DFT results

GGA-PBEsol run on tetragonal Na4LiF5 (I4/mmm, tetragonal) finished: cell volume V = 235.6 Å³, number of formula units Z = 2, volume per atom = 11.78 Å³
r²SCAN run on orthorhombic MgAg5Zn2Ga (Cmc2_1, orthorhombic) finished: volume of the unit cell = 609.5 Å³, number of formula units Z = 4